formula	space group	case	functional	remark	top zone-centre optical mode [1/cm]
Cd2Hg3S3Se2	Imm2	+2.4% biaxial strain in the (001) plane, other dimensions held	PET-OMat-S (machine-learned potential)	without LO-TO splitting	227